Simulation summary

Hf2TiN3 (P-3m1) by PET-MAD-S 1.6 (machine-learned potential) → cell volume (Z = 1) 65.87 Å³